Calculated properties

Task: estimate the r²SCAN result for Ba2CsPd2Si15 in I-4m2, No. 119.
Answer: shear modulus of elasticity 39 GPa and E-modulus 101 GPa

Task: estimate the r2SCAN+U result for Mn4O12P3 in Cc, No. 9.
Answer: shear modulus of elasticity 34.2 GPa, E-modulus 92.5 GPa, Poisson's ratio 0.35, calculated density 3.72 g/cm³, incompressibility K 101 GPa and universal anisotropy index A^U 0.49

Task: estimate the r²SCAN result for BeSb2Si in I-42d, No. 122.
Answer: shear modulus of elasticity 45 GPa and E-modulus 109 GPa

Task: estimate the r²SCAN result for Al3Ti2V4 in C2/m, No. 12.
Answer: shear modulus of elasticity 67.5 GPa, E-modulus 170 GPa, Poisson's ratio 0.26, calculated density 4.61 g/cm³, incompressibility K 120 GPa and universal anisotropy index A^U 1.8

Q: What does r2SCAN+rVV10 give for Lu2PbTe4 in P2/m, No. 10?
A: The shear modulus of elasticity is 25 GPa and the E-modulus is 63 GPa.

Task: estimate the r2SCAN+U result for FeO4Sb in Pbcn, No. 60.
Answer: shear modulus of elasticity 89 GPa and E-modulus 230 GPa

Task: estimate the r²SCAN result for As4Ni2Pd2Ti3 in Pm, No. 6.
Answer: shear modulus of elasticity 59.1 GPa, E-modulus 156 GPa, Poisson's ratio 0.32, calculated density 7.46 g/cm³, incompressibility K 143 GPa and universal anisotropy index A^U 0.20

Task: estimate the r²SCAN result for AlPtTa2 in Immm, No. 71.
Answer: shear modulus of elasticity 86.0 GPa, E-modulus 226 GPa, Poisson's ratio 0.32, calculated density 15 g/cm³, incompressibility K 204 GPa and universal anisotropy index A^U 1.1